DFT results

Compound & Symmetry & Theory & Remark & Top optical phonon [cm⁻¹] \\
\hline
Cu$_{2}$O$_{4}$Pd & P$\bar{1}$, No. 2 & DFT-r2SCAN & without LO-TO splitting & 586 \\
O$_{5}$PRu & C2/c, No. 15 & DFT-r2SCAN & without LO-TO splitting & 1080 \\